{"compound": "YScS3 (121) surface", "space_group": "Pnma", "system": "top layer S, then 2 S", "method": "r²SCAN", "offset of occupied surface levels above the VB edge [eV]": 0.16, "average surface stress (fxx + fyy)/2 (positive in tension) [N/m]": 1.3}
{"compound": "Ba2TiSe4", "space_group": "P21/m", "system": "(010) surface, ending in Se over Ba2TiSe2", "method": "r²SCAN+rVV10", "offset of occupied surface levels above the VB edge [eV]": 0.10, "average surface stress (fxx + fyy)/2 (positive in tension) [N/m]": 0.1}